| Compound | Space group | Functional | Result |
|---|---|---|---|
| C$_{3}$H$_{10}$NI | P2$_{1}$/m | r²SCAN+rVV10 | electron mass (along b) 0.69 m_e; electron mass (along [101]) 0.89 m_e; electron mass (at 14° from [10−1]) 4.8 m_e |
| Mg2PtSn2 | P-1 | r2SCAN meta-GGA | elastic constant (C24) 2.5 GPa; elastic constant (C25) 1.1 GPa; elastic constant (C26) -0.2 GPa; elastic constant (C34) 6.3 GPa; elastic constant (C35) 0.8 GPa; elastic constant (C36) -0.1 GPa |